DFT results

1. Ba4SrSn3O12 [Im-3m]: r2SCAN unit cell volume (Z = 2) 624.8 Å³
2. La4CuIn3 [Pmm2]: r2SCAN+rVV10 unit cell volume (8 atoms) 244.3 Å³, volume per atom 30.53 Å³
3. Li3AlGa2O6 [C2/m]: MACE-MPA-0 (machine-learned potential) unit cell volume 201.4 Å³, number of atoms in the cell 24, volume per atom 8.390 Å³
4. V2WOs [Fm-3m]: r2SCAN unit cell volume (16 atoms) 222.7 Å³, volume per atom 13.92 Å³